First-principles data

Crystal & Space group & Functional & Result \\
\hline
ReCN & P6$_{3}$mc, hexagonal & r2SCAN meta-GGA & cell volume V 55.98 Å³; number of atoms in the cell 6 \\
Li$_{4}$Cd$_{2}$As$_{2}$S & P$\bar{3}$m1, trigonal & r2SCAN+rVV10 & cell volume V (9 atoms) 170.8 Å³; volume per atom 18.98 Å³ \\
PbHg$_{2}$ZnTe$_{4}$ & R3m, rhombohedral & PET-OMAD-S+D3(BJ) (machine-learned potential) & cell volume V (hexagonal axes, 24 atoms) 816.2 Å³; volume per atom 34.01 Å³ \\
CoAl$_{4}$ & I4/m, tetragonal & DFT (PBEsol) & cell volume V 138.4 Å³; number of atoms in the cell 10; volume per atom 13.84 Å³ \\
thorium(IV) tungstate & C2/c, monoclinic & r2SCAN meta-GGA & cell volume V (Z = 4) 677.2 Å³ \\
MgAl$_{5}$ & P$\bar{6}$m2, hexagonal & r2SCAN meta-GGA & cell volume V (6 atoms) 101.2 Å³ \\
Fe$_{2}$PtPd & P4/mmm, tetragonal & DFT (PBE) & cell volume V (Z = 1) 56.16 Å³; volume per atom 14.04 Å³ \\
Zr$_{2}$Mo$_{2}$C$_{3}$ & R$\bar{3}$m, rhombohedral & r2SCAN meta-GGA & cell volume V (hexagonal axes, Z = 3) 267.5 Å³; volume per atom 12.74 Å³ \\
O & Cmcm & r2SCAN+D4 & cell volume V 92.62 Å³; number of atoms in the cell 8; volume per atom 11.58 Å³ \\
SrSc2S4 & I422 & HSE06 hybrid DFT & cell volume V (14 atoms) 369.5 Å³ \\
indium oxide bromide & Pmmn, orthorhombic & r2SCAN+rVV10 & cell volume V 127.4 Å³; number of atoms in the cell 6 \\
2H-silver indium oxide & P6$_{3}$/mmc, hexagonal & DFT-LDA & cell volume V 114.7 Å³; number of formula units Z 2 \\
La$_{2}$PdGa & P4/mmm, tetragonal & DFT (PBEsol) & cell volume V 98.60 Å³; number of atoms in the cell 4 \\
Sr$_{2}$NiO$_{3}$I & P4/nmm, tetragonal & HSE06 hybrid DFT & cell volume V (14 atoms) 261.9 Å³ \\
SrReO$_{3}$N & P4$_{1}$, tetragonal & HSE06 hybrid DFT & cell volume V 363.1 Å³; number of atoms in the cell 24 \\
RuTa$_{4}$Te$_{4}$ & Ibam, orthorhombic & r2SCAN meta-GGA & cell volume V (Z = 4) 1034 Å³; volume per atom 28.72 Å³ \\
CsNaMg2Sb2 & P-3m1 & r2SCAN meta-GGA & cell volume V 195.3 Å³; number of formula units Z 1; volume per atom 32.55 Å³ \\
TiNbPd$_{8}$ & P4/m, tetragonal & DFT (PBEsol) & cell volume V 147.5 Å³; number of formula units Z 1; volume per atom 14.75 Å³ \\
LaRuGe$_{3}$ & I4mm, tetragonal & PET-OMat-S (machine-learned potential) & cell volume V 204.5 Å³; number of formula units Z 2; volume per atom 20.45 Å³ \\
SrSn$_{2}$Se$_{5}$ & Pna2$_{1}$, orthorhombic & r2SCAN meta-GGA & cell volume V 903.7 Å³; number of formula units Z 4 \\
Cd2HgSeTe2 & I-4m2 & Stillinger-Weber (force field) & cell volume V 380.4 Å³; number of formula units Z 2; volume per atom 31.70 Å³ \\
Pb4SrTe5 & R-3m & r2SCAN meta-GGA & cell volume V (hexagonal axes, Z = 3) 1067 Å³ \\
sodium aluminum dioxide & P6$_{3}$/mmc, hexagonal & r2SCAN meta-GGA & cell volume V 75.20 Å³; number of atoms in the cell 8 \\
Mg$_{2}$Ni$_{3}$Ge & R$\bar{3}$m, rhombohedral & r2SCAN meta-GGA & cell volume V (hexagonal axes) 241.9 Å³; number of atoms in the cell 18 \\